trigonal ordered Ba0.75Ca0.25Zn2 (space group P3m1) was studied in r²SCAN, where its conventional cell volume (12 atoms) equals 284.4 Å³.
Within HISS, tetragonal TiPd2Sb (space group P4/mmm) is found to have a conventional cell volume (4 atoms) of 65.47 Å³.
Within r²SCAN, NdMn4Si2 (space group Cmmm) is found to have a conventional cell volume (Z = 2) of 241.6 Å³.
Within HISS, CuRhS2 (space group R-3m) is found to have a conventional cell volume (hexagonal axes) of 217.0 Å³ and a number of formula units Z of 3.